ZrNbN2 [P-6m2, #187]; SevenNet-l3i5 (machine-learned potential); cell volume V: 46.06 Å³; number of atoms in the cell: 4; volume per atom: 11.51 Å³